DFT results

DyPS4 (space group I41/acd), As_S, Wyckoff position 32g (0.09, 0.11, 0.0), chemical potential limit giving the lowest defect formation energy
functional: r2SCAN with HSE06 band edges
remark: further charges may be stable
formation energy at the VBM for charge state +3: -0.37 eV
formation energy at the VBM for charge state +2: 0.00 eV
formation energy at the VBM for charge state +1: 0.22 eV
formation energy at the VBM for charge state 0: 2.02 eV
formation energy at the VBM for charge state -1: 3.52 eV

PdZnSr2O5 (space group Cmc21), Co_Zn, chemical potential limit: equilibrium with host decomposition phases
functional: r2SCAN with HSE06 band edges
remark: further charges may be stable
formation energy at the VBM for charge state +1: -0.80 eV

CuLaOS (space group P4/nmm), F_S, growth conditions giving the lowest defect formation energy
functional: r2SCAN with HSE06 band edges
formation energy at the VBM for charge state +1: 1.03 eV
formation energy at the VBM for charge state 0: 2.82 eV
formation energy at the VBM for charge state -1: 3.97 eV

WN2 (space group Fd-3m), Li_i, chemical potential limit: equilibrium with host decomposition phases
functional: r2SCAN with HSE06 band edges
formation energy at the VBM for charge state +1: -1.31 eV
formation energy at the VBM for charge state 0: 0.06 eV

CdSiAsP (space group Cc), As on P's site, in the growth that favours it most
functional: r2SCAN with HSE06 band edges
formation energy at the VBM for charge state +1: 0.50 eV
formation energy at the VBM for charge state 0: 0.02 eV

TiSe2O6 (space group P21/c), N_O, Wyckoff 4e, fractional coordinates (0.26, 0.16, 0.17), defect formation energy minimized over allowed chemical potentials
functional: r2SCAN with HSE06 band edges
remark: further charges may be stable
formation energy at the VBM for charge state +1: 3.30 eV
formation energy at the VBM for charge state 0: 4.36 eV
formation energy at the VBM for charge state -1: 6.05 eV

Al4Sc2Ba6O15 (space group P2/c), Sc_Al, Wyckoff position 4g (0.25, 0.25, 0.05), chemical potential limit giving the lowest defect formation energy
functional: r2SCAN with HSE06 band edges
remark: further charges may be stable
formation energy at the VBM for charge state -1: 5.38 eV
formation energy at the VBM for charge state -2: 10.57 eV

Sn2S3O12 (space group P-1), H_i, growth conditions giving the lowest defect formation energy
functional: r2SCAN+rVV10 with HSE06 band edges
remark: further charges may be stable
formation energy at the VBM for charge state +1: -1.21 eV
formation energy at the VBM for charge state 0: 2.01 eV
formation energy at the VBM for charge state -1: 4.12 eV

zircon VScO4, Zr_Sc, growth conditions giving the lowest defect formation energy
functional: r2SCAN with HSE06 band edges
remark: further charges may be stable
formation energy at the VBM for charge state +1: -3.13 eV

BaCu2GeSe4 (space group P3121), Sb on Ge's site, in the growth that favours it most
functional: r2SCAN+rVV10 with HSE06 band edges
formation energy at the VBM for charge state +1: 0.16 eV
formation energy at the VBM for charge state 0: 1.03 eV
formation energy at the VBM for charge state -1: 2.25 eV

Bi2SO10Te2 (space group C2/c), C_O, 8f position, fractional coordinates 0.2, 0.39, 0.01, synthesis conditions most favouring the defect
functional: r2SCAN with HSE06 band edges
remark: further charges may be stable
formation energy at the VBM for charge state +4: -4.32 eV
formation energy at the VBM for charge state +3: -2.31 eV
formation energy at the VBM for charge state +1: 2.95 eV
formation energy at the VBM for charge state 0: 5.66 eV
formation energy at the VBM for charge state -1: 8.52 eV

CaMgAsO4F (space group C2/c), V_O, 8f position, fractional coordinates 0.18, 0.44, 0.92, synthesis conditions most favouring the defect
functional: r2SCAN with HSE06 band edges
remark: further charges may be stable
formation energy at the VBM for charge state +2: -4.67 eV
formation energy at the VBM for charge state +1: -1.54 eV
formation energy at the VBM for charge state 0: 0.67 eV